r²SCAN+rVV10 gives Tl3PO3S [No. 173] a cell volume of 347.2 Å³, a number of formula units Z of 2 and a volume per atom of 21.70 Å³.

LDA gives AlIn2GaAs2P2 [Cmm2] a cell volume of 375.7 Å³, a number of formula units Z of 2 and a volume per atom of 23.48 Å³.

GGA-PBE gives Hf3As2S3 [No. 189] a cell volume of 165.3 Å³ and a number of formula units Z of 1.

PET-OMAD-S (machine-learned potential) predicts that NbSn2HfS8 [No. 12] has a cell volume of 541.7 Å³, a number of atoms in the cell of 24 and a volume per atom of 22.57 Å³.

vdW-DF-C09 predicts that tantalum diarsenide [No. 139] has a cell volume (6 atoms) of 100.8 Å³ and a volume per atom of 16.80 Å³.

AM05 predicts that Zn5Au [No. 216] has a cell volume (24 atoms) of 346.9 Å³ and a volume per atom of 14.45 Å³.

PET-MAD-S 1.6 (machine-learned potential) gives Pb4SSeTe2 [P2/m] a cell volume of 252.6 Å³ and a number of formula units Z of 1.

HSE gives Pb2Hg3Rb2S8 [No. 2] a cell volume (Z = 1) of 471.5 Å³.

PET-MAD-S 1.6 (machine-learned potential) predicts that Sc3Ga2N5 [No. 12] has a cell volume of 213.0 Å³, a number of formula units Z of 2 and a volume per atom of 10.65 Å³.

AM05 gives RuOs3GeSn3 [No. 1] a cell volume (Z = 1) of 131.1 Å³ and a volume per atom of 16.39 Å³.

PET-MAD-S 1.6 (machine-learned potential) predicts that AlInSb2 [No. 160] has a cell volume (hexagonal axes, 12 atoms) of 385.7 Å³.

r²SCAN gives Sn2Pd [No. 58] a cell volume (6 atoms) of 136.1 Å³.